Calculated properties

- zinc-blende GaP (space group F4̄3m): HSE06 hybrid DFT high-frequency relative permittivity 8.88, refractive index 2.98, birefringence 0.000, sub-bandgap reflectance 0.247, αe 7.00 Å³ per formula unit [expt.: electronic permittivity 9.09 (zincblende, 300 K), refractive index 3.2 (sphalerite)]
- K₂NaAlP₂ (space group Ibam): r2SCAN and r2SCAN+rVV10 high-frequency relative permittivity 5.20, lattice contribution to the permittivity ε_latt 4.44, refractive index 2.28, birefringence 0.245, sub-bandgap reflectance 0.152, αe 20.7 Å³ per formula unit